DFT results

monoclinic NiRhSe4 in P2/m / r2SCAN+rVV10 / computed band gap of the monolayer 0.00 eV
α-quartz silicon(IV) oxide, interstitial Cu atom / DFT-r2SCAN (remark: the host may rearrange around Cu_i(-1)) / metastable (0/-1) defect level above the top of the valence band 4.44 eV
rhombohedral Y4Ti3GeO14 in R-3m, Zr on the Y site, Wyckoff site 3a, (x, y, z) = (0, 0, 0), atomic chemical potentials minimizing the defect formation energy / r2SCAN with HSE06 band edges (remark: further charges may be stable) / formation energy at the VBM for charge state +1 -2.37 eV
Ca10InNb5O24 in P1 / r2SCAN+SOC / valence-band spin splitting Δ_v 0.00 meV / conduction-band spin splitting 0.00 meV / conduction-band spin-splitting coefficient α 0.08 eV Å
Ba2AlSbSe5 in Cmc21 / r2SCAN and r2SCAN+rVV10 / n (E ∥ a) 2.844 / refractive index n_b (E ∥ b) 2.585 / refractive index n_c (E ∥ c) 2.525
TaCu3 in P4/mmm / DFT-PBEsol / atomic volume 13 A^3/atom
monoclinic BiBrCl4 in C2/c / r2SCAN shifted to the HSE06 gap+SOC / RI at 589 nm (along b) 2.00 / refractive index at 589 nm for light polarized at 43° to a 2.00 / refractive index at 589 nm at 46° to the c axis 2.56
monoclinic La2PtGe in P21/m / DFT-r2SCAN / N(E_F) 0.31 per eV per atom
MgZn4S5 in P3m1, Mg on Zn's site, site 1b at 1/3 2/3 0.1, in the growth that favours it most / r2SCAN with HSE06 band edges / formation energy at the VBM for charge state 0 0.01 eV
trigonal FeBSe3 in P-3m1 / r2SCAN+rVV10 / ρ 5.62 g/cm³ / E_compound − E_competing phases 174 meV per atom / E_coh per atom 3.99 eV per atom / total density of states (TDOS) at E_F 0.30 per eV per atom
orthorhombic BaSi2B2O8 in Pnma / DFT-HSE06 / computed smallest direct band-gap energy E_g,dir 7.54 eV
tetragonal SrY2Au2 in P4/mbm / DFT-r2SCAN / unscreened free-electron (Drude) plasma energy 2.81 eV / minimum unscreened plasma energy over polarizations 2.63 eV / lowest plasmon frequency 3.52 eV / width of the transparent region above the plasmon frequency 0.00 eV / Q_LSP (−ε′/ε″) at 633 nm 0.67 / solar absorptance at zero transmittance 39 %
triclinic C6H5IN2 in P-1 / MGGAC (remark: doubtful) / directional harmonic mean hole mass ⟨1/m_h*⟩⁻¹ 3.823 m0
Ba3Si2B6O16 in P-1, holes / r2SCAN+SOC (remark: The holes are so heavy that they may hop rather than move in bands, which the calculation assumes) / maximum S²σ/τ at 300 K 6.3 ×10¹⁰ W/(m K² s) / maximum S²σ/τ at 600 K 7.0 ×10¹⁰ W/(m K² s) / maximum S²σ/τ at 900 K 6.2 ×10¹⁰ W/(m K² s)
tetragonal CsScO2 in I-42d / DFT-r2SCAN / avg. Bader charge (Cs) 0.82 e / avg. Bader charge (Sc) 2.00 e / avg. Bader charge (O) -1.41 e
hexagonal NbMoN2 in P-6m2 / PET-OMat-S (machine-learned potential) / lowest zone-center optical phonon frequency (negative if imaginary) 177.3 cm^-1